DFT results

AgBiO2 (P21/m) | r²SCAN and r²SCAN+rVV10 | highest polar longitudinal frequency: 627 cm-1
Ga2TeSe2 (Cc) | r²SCAN and r²SCAN+rVV10 | highest polar longitudinal frequency: 290 cm-1
NiGeTaO6 (P42nm) | r²SCAN+U and HSE06 | highest polar longitudinal frequency: 833 cm-1
Gd3Lu13O24 (C2) | r²SCAN and HSE06 | highest polar longitudinal frequency: 621 cm-1